Simulation summary

| formula | space group | system | method | result |
|---|---|---|---|---|
| intermetallic Zr₄Mo₃ | P6/mmm | - | DFT-r2SCAN | absorption cross section per unit volume of a small sphere in water from 400 to 700 nm 10 μm²/μm³; absorption cross section per unit volume of a small sphere in water from 700 to 1350 nm 2.8 μm²/μm³ |
| BaCuCrAs2 | I-4m2 | (100) surface, 8.1 Å film | HISS | calculated bandgap 0.00 eV |